{"compound": "Cs2LiPuAt6", "space_group": "Fm-3m", "method": "DFT-HSE06", "calculated band gap [eV]": 2.42}
{"compound": "BiSbSeTe2", "space_group": "Cm", "system": "2D slab, layer number N = 1", "method": "rev-vdW-DF2", "cleavage energy [J/m^2]": 0.35}